DFT results

Rh2FeHf3 in P4/mmm, No. 123, +1.2% biaxial strain in the (001) plane; MS-B86bl; density of states within about 0.2 eV of the Fermi level 0.698 states/eV per atom; spin polarisation near the Fermi level 22.74 %; largest spin moment on one atom 1.286 μB
IrRhSrGe2 in I-4m2, No. 119, +0.5% biaxial strain in the (110) plane; vdW-DF-cx; density of states within about 0.2 eV of the Fermi level 0.282 states/eV per atom; energy relative to the unstrained cell 0.692 meV/atom; mean in-plane stress, positive in tension 1.114 GPa
MoCu5 in P-62m; MS-B86bl; density of states within about 0.2 eV of the Fermi level 0.503 states/eV per atom
Cu3Ni2Ru in Pm, No. 6, +2% biaxial strain in the (010) plane; HSEsol; density of states within about 0.2 eV of the Fermi level 0.499 states/eV per atom
SnInAu2 in Pmmn, No. 59, started as P21/m; r2SCAN; density of states within about 0.2 eV of the Fermi level 0.307 states/eV per atom; energy relative to the Pmmn structure 0.00 meV/atom
NiAs-type aluminium arsenide, +2% uniaxial strain along [0001]; AM05; density of states within about 0.2 eV of the Fermi level 0.230 states/eV per atom; mean Fermi velocity 6.168 10⁵ m/s; uniaxial stress, positive in tension 2.116 GPa
AgTi in Pmma, No. 51, +1.2% biaxial strain in the (010) plane; PBEsol; density of states within about 0.2 eV of the Fermi level 1.234 states/eV per atom; mean Fermi velocity 2.970 10⁵ m/s; spin polarisation near the Fermi level -4.52 %; largest spin moment on one atom 0.125 μB; mean in-plane stress, positive in tension 2.326 GPa
AuSr2 in Pnnm, No. 58; LDA; density of states within about 0.2 eV of the Fermi level 0.570 states/eV per atom